Calculated properties

HLE17 run on CaGa4O7 (C2/c), Pd substituting for Ga (site 1 of 2), 6.25% Pd finished: net magnetic moment of the simulation cell (spin only) = 1 Bohr magnetons, largest local spin magnetic moment μ_spin = 0.533 Bohr magnetons
WC run on CsAgBr2Cl (I4/mmm), Se substituting for Cl, 1 in 6 (remark: doubtful: the moment doesn't fit the electron count, so bands are partly filled on this k-mesh) finished: net magnetic moment of the simulation cell (spin only) = 0.776 Bohr magnetons, largest local spin magnetic moment μ_spin = 0.468 Bohr magnetons
DFT (r2SCAN) run on delafossite LaCuO2 (R-3m), Rh substituting for Cu, 1 in 8 finished: net magnetic moment of the simulation cell (spin only) = 2 Bohr magnetons, largest local spin magnetic moment μ_spin = 1.585 Bohr magnetons
mTASK run on orthorhombic P4N6O (No. 58), Se_N (3-fold site), 1 of 24 replaced finished: net magnetic moment of the simulation cell (spin only) = 0.996 Bohr magnetons, largest local spin magnetic moment μ_spin = 0.195 Bohr magnetons
DFT (PBEsol) run on orthorhombic Ba4SeTe3 (No. 47), v_Ba[0] (site 3 of 3), supercell size: 32 atoms (remark: doubtful: the moment doesn't fit the electron count, so bands are partly filled on this k-mesh) finished: net magnetic moment of the simulation cell (spin only) = 0.738 Bohr magnetons, largest local spin magnetic moment μ_spin = 0.111 Bohr magnetons
DFT (PBEsol) run on GdInO3 (P63cm), Ge substituting for In, 1 in 6 (remark: doubtful) finished: net magnetic moment of the simulation cell (spin only) = 41.94 Bohr magnetons, largest local spin magnetic moment μ_spin = 6.858 Bohr magnetons
DFT (r2SCAN) run on tetragonal Rb2NiCl5 (No. 107), S_Cl (site 2 of 2), 1 of 20 replaced finished: net magnetic moment of the simulation cell (spin only) = 5 Bohr magnetons, largest local spin magnetic moment μ_spin = 0.862 Bohr magnetons
hybrid DFT (HSE06) run on FeNiZn2 (P4mm), neutral Fe-on-Zn antisite (next to 4 Ni and 8 Zn), 32-atom cell (remark: doubtful) finished: net magnetic moment of the simulation cell (spin only) = 30.5 Bohr magnetons
HLE17 run on rhombohedral K2SrSnBr6 (No. 146), K_i[0], supercell size: 30 atoms finished: net magnetic moment of the simulation cell (spin only) = 1 Bohr magnetons, largest local spin magnetic moment μ_spin = 0.388 Bohr magnetons
HLE16 run on orthorhombic Ca2TiO4 (No. 70), v_Ca[0], supercell size: 28 atoms finished: net magnetic moment of the simulation cell (spin only) = 2 Bohr magnetons, largest local spin magnetic moment μ_spin = 0.434 Bohr magnetons
DFT (LDA) run on monoclinic Ag2SeO3 (silver(I) selenite) (No. 14), Ga_Se, 1 of 8 replaced finished: net magnetic moment of the simulation cell (spin only) = 1 Bohr magnetons, largest local spin magnetic moment μ_spin = 0.289 Bohr magnetons
r²SCAN+D3(BJ) run on monoclinic MgMoO4 (magnesium molybdate) (No. 15), N_O (2-fold site), 1 of 24 replaced finished: net magnetic moment of the simulation cell (spin only) = 1 Bohr magnetons, largest local spin magnetic moment μ_spin = 0.594 Bohr magnetons
r²SCAN+rVV10 run on trigonal Mg2SiO4 (dimagnesium silicate) (No. 164), Co_Si, 1 of 6 replaced finished: net magnetic moment of the simulation cell (spin only) = 5 Bohr magnetons, largest local spin magnetic moment μ_spin = 2.944 Bohr magnetons
DD-r²SCANH run on trigonal WMoS2Se2 (No. 156), Sb_Se (next to 3 W), 12.5% Sb-doped (remark: doubtful) finished: net magnetic moment of the simulation cell (spin only) = 0.500 Bohr magnetons, largest local spin magnetic moment μ_spin = 0.104 Bohr magnetons
r²SCAN+D3(BJ) run on monoclinic Sr4Bi2O (No. 11), H_O, 1 of 4 replaced finished: net magnetic moment of the simulation cell (spin only) = 0.926 Bohr magnetons, largest local spin magnetic moment μ_spin = 0.034 Bohr magnetons
r²SCAN+rVV10 run on monoclinic V2O5 (vanadia) (No. 12), Cl_O (3-fold site), 1 of 20 replaced finished: net magnetic moment of the simulation cell (spin only) = 1 Bohr magnetons, largest local spin magnetic moment μ_spin = 0.461 Bohr magnetons
hybrid DFT (HSE06) run on 6H-carborundum, Au_Si (site 3 of 3), 1 of 24 replaced (remark: doubtful) finished: net magnetic moment of the simulation cell (spin only) = 0.500 Bohr magnetons, largest local spin magnetic moment μ_spin = 0.115 Bohr magnetons
WC run on rhombohedral Na4AgI5 (No. 166), v_Na[0] (site 2 of 2), supercell size: 30 atoms (remark: doubtful: the moment doesn't fit the electron count, so bands are partly filled on this k-mesh) finished: net magnetic moment of the simulation cell (spin only) = 0.769 Bohr magnetons, largest local spin magnetic moment μ_spin = 0.112 Bohr magnetons
rSCAN run on ScCr2AlS6 (R3), neutral Cr vacancy (site 2 of 2), 30-atom cell finished: net magnetic moment of the simulation cell (spin only) = 12.01 Bohr magnetons, largest local spin magnetic moment μ_spin = 3.023 Bohr magnetons
HSE03 run on Y2MnNi4P3 (P-4m2), neutral N interstitial, 40-atom cell finished: net magnetic moment of the simulation cell (spin only) = 17.59 Bohr magnetons, largest local spin magnetic moment μ_spin = 4.017 Bohr magnetons
hybrid DFT (HSE06) run on 2H-aluminium nitride, Ag_Al, 1 of 36 replaced finished: net magnetic moment of the simulation cell (spin only) = 2 Bohr magnetons, largest local spin magnetic moment μ_spin = 0.412 Bohr magnetons
LDA+U run on SrNi2As2O8 (R-3), Cl substituting for O (4-fold site), 1 in 32 finished: net magnetic moment of the simulation cell (spin only) = 15 Bohr magnetons, largest local spin magnetic moment μ_spin = 1.704 Bohr magnetons
DFT (LDA) run on rhombohedral In4GaAl2As7 (No. 160), v_Al[0] (site 2 of 2), supercell size: 42 atoms (remark: doubtful) finished: net magnetic moment of the simulation cell (spin only) = 0.000 Bohr magnetons, largest local spin magnetic moment μ_spin = 0.000 Bohr magnetons
DFT (PBEsol) run on cubic ZrNbMn4 (No. 216), Pb_Nb, 1 of 4 replaced (remark: doubtful) finished: net magnetic moment of the simulation cell (spin only) = 11.94 Bohr magnetons
LAK run on Ge3Si3N8 (Cc), neutral Si vacancy (site 1 of 3), 28-atom cell finished: net magnetic moment of the simulation cell (spin only) = 4 Bohr magnetons, largest local spin magnetic moment μ_spin = 0.742 Bohr magnetons
DFT (r2SCAN) run on bridgmanite (magnesium metasilicate), H_O (4-fold site), 1 of 24 replaced finished: net magnetic moment of the simulation cell (spin only) = 1 Bohr magnetons, largest local spin magnetic moment μ_spin = 0.120 Bohr magnetons
DFT (LDA) run on rhombohedral Ca2NH (dicalcium nitride hydride) (No. 166), v_H[0], supercell size: 28 atoms finished: net magnetic moment of the simulation cell (spin only) = 1.003 Bohr magnetons, largest local spin magnetic moment μ_spin = 0.049 Bohr magnetons
DFT (LDA) run on orthorhombic CsCuS (No. 63), v_Cu[0], supercell size: 36 atoms (remark: doubtful) finished: net magnetic moment of the simulation cell (spin only) = 0.072 Bohr magnetons, largest local spin magnetic moment μ_spin = 0.006 Bohr magnetons
hybrid DFT (HSE06) run on trigonal InGa5P3As3 (No. 156), Pb_In, 1 of 4 replaced (remark: doubtful) finished: net magnetic moment of the simulation cell (spin only) = 0.000 Bohr magnetons, largest local spin magnetic moment μ_spin = 0.000 Bohr magnetons
DFT (r2SCAN) run on monoclinic indium digermanate, Li_In, 1 of 6 replaced finished: net magnetic moment of the simulation cell (spin only) = 2 Bohr magnetons, largest local spin magnetic moment μ_spin = 0.619 Bohr magnetons
SOGGA11 run on tetragonal Au9CuIn2 (No. 123), Co_Au (site 4 of 4), 1 of 18 replaced (remark: doubtful) finished: net magnetic moment of the simulation cell (spin only) = 1.419 Bohr magnetons
r²SCAN+D3(BJ)-ATM run on trigonal Hf2Sn2S5Se3 (No. 156), Hf_i[0], supercell size: 48 atoms (remark: doubtful) finished: net magnetic moment of the simulation cell (spin only) = 0.444 Bohr magnetons, largest local spin magnetic moment μ_spin = 0.039 Bohr magnetons